Calculated properties

Y2VCrO6 (P4/mmm, no. 123)
functional: PET-OMat-S (machine-learned potential)
conventional cell volume (Z = 1): 115.8 Å³

CsGaF4 (I-4m2, no. 119)
functional: PBEsol
conventional cell volume (12 atoms): 236.2 Å³